{"compound": "MnFeGa2", "space_group": "P4/mmm", "method": "r2SCAN", "enthalpy of formation [eV/atom]": -0.2}
{"compound": "Ca3Fe2Si3O12", "space_group": "Ia-3d", "method": "LAK", "m_spin(Fe) [μ_B]": 4.05}